Simulation summary

At the GGA-PBEsol level, RbScS2 [R3m, no. 160] shows a volume of the conventional unit cell (hexagonal axes) of 282.9 Å³ and a number of atoms in the cell of 12.
At the r²SCAN level, Sr3LaIn4 [P4/mmm] shows a volume of the unit cell (Z = 1) of 262.2 Å³.